Computed values

Calculations on Cs4AgI2Cl (P2/m) with r²SCAN+rVV10 yield a distance to the next valence band of 1.78 eV.
Calculations on C13H20ClGaN2O2 (P-1, no. 2) with r²SCAN+rVV10 yield a distance to the next valence band of 0.09 eV.
Calculations on Zr2ON2 (P1) with r²SCAN yield a distance to the next valence band of 0.02 eV.
With r²SCAN+rVV10, we obtain for C26H32N4O8Zn (P-1) a distance to the next valence band of 0.90 eV.